Computed values

We ran DFT (PBEsol) on tetragonal Fe-Co-Ni compound Fe₂CoNi (space group P4/mmm, #123) and found that its unit cell volume is 43.97 Å³ and its number of formula units Z is 1.

We ran r2SCAN meta-GGA on Na7SrMgPd (space group P4mm) and found that its unit cell volume (Z = 1) is 331.9 Å³ and its volume per atom is 33.19 Å³.

When trigonal ordered InTe₀.₅Se₀.₂₅S₀.₂₅ (space group P3m1, #156) is calculated with r²SCAN+D3(BJ)-ATM+SOC, the unit-cell volume is 256.2 Å³ and the number of atoms in the cell is 8.

When fluorite-type nickel disilicide is calculated with r2SCAN meta-GGA, the cell volume (Z = 4) is 156.4 Å³.

When rhombohedral SnPb₄SeTe₄ (space group R3m, #160) is calculated with DFT (PBEsol), the unit cell volume (hexagonal axes) is 957.3 Å³, the number of formula units Z is 3 and the volume per atom is 31.91 Å³.

When tetragonal Rh₄Co₂In₂BC (space group I4/mmm, #139) is calculated with r2SCAN meta-GGA, the unit cell volume is 261.9 Å³ and the number of formula units Z is 2.

We ran DFT (PBEsol) on SrCuSn (space group P4/nmm) and found that its volume of the unit cell (Z = 2) is 150.5 Å³.

When SrAl2HfO6 (space group P4/mmm) is calculated with r2SCAN meta-GGA, the cell volume (Z = 1) is 99.28 Å³ and the volume per atom is 9.928 Å³.

When Cd4Se3S (space group Cm) is calculated with DFT (PBE), the conventional cell volume is 465.5 Å³ and the number of atoms in the cell is 16.

We ran r2SCAN meta-GGA on Zr4SbAsP2 (space group P-6m2) and found that its unit cell volume is 163.0 Å³ and its number of atoms in the cell is 8.

When trigonal MgCdZnO₃ (magnesium cadmium zinc oxide) (space group P3m1, #156) is calculated with DFT (PBEsol), the unit cell volume (6 atoms) is 79.37 Å³.

When rhombohedral CGe₂Si₇ (space group R3m, #160) is calculated with PET-OMat-S (machine-learned potential), the cell volume (hexagonal axes, 30 atoms) is 569.3 Å³.

We ran PBE+D3(BJ) on hexagonal Al₂SbP (space group P6̄m2, #187) and found that its cell volume is 96.41 Å³ and its number of formula units Z is 1.

When monoclinic Zn₂Si₂As₃P (space group C2, #5) is calculated with r2SCAN meta-GGA, the conventional cell volume is 332.2 Å³ and the number of formula units Z is 2.

We ran r²SCAN+rVV10 on trigonal CaAg₂Te₂ (calcium silver telluride) (space group P3̄m1, #164) and found that its unit cell volume is 135.2 Å³ and its number of formula units Z is 1.

When thortveitite-type indium pyrosilicate is calculated with HSE06 hybrid DFT, the unit-cell volume (22 atoms) is 263.6 Å³ and the volume per atom is 11.98 Å³.

When orthorhombic Ti₃Mn₃Si₈ (titanium manganese silicide) (space group Pmm2, #25) is calculated with DFT (PBE), the cell volume V (14 atoms) is 191.7 Å³ and the volume per atom is 13.69 Å³.

When AuSbS2 (space group Pnma) is calculated with rev-vdW-DF2, the conventional cell volume (Z = 4) is 375.7 Å³.

We ran MACE-MPA-0 (machine-learned potential) on zincblende carborundum and found that its conventional cell volume (Z = 4) is 84.40 Å³.

When rhombohedral Yb-Pd-Ir compound Yb₂Pd₃Ir (space group R3̄m, #166) is calculated with SevenNet-l3i5 (machine-learned potential), the volume of the unit cell (hexagonal axes, 18 atoms) is 332.6 Å³.

When tetragonal ThAgPO (space group P4/nmm, #129) is calculated with r2SCAN meta-GGA, the conventional cell volume is 139.6 Å³ and the number of atoms in the cell is 8.

When triclinic C₁₈H₁₂CuS₁₂ (space group P1̄, #2) is calculated with HSE06+D3(BJ), the unit-cell volume (43 atoms) is 525.3 Å³ and the volume per atom is 12.22 Å³.

We ran r²SCAN+rVV10 on tetragonal Lu-Ru-Cd compound Lu₃Ru₂Cd (space group P4/mmm, #123) and found that its conventional cell volume (6 atoms) is 119.6 Å³.

We ran r²SCAN+rVV10 on trigonal Ti₂SSe₂Te (space group P3m1, #156) and found that its unit cell volume is 136.2 Å³ and its number of formula units Z is 1.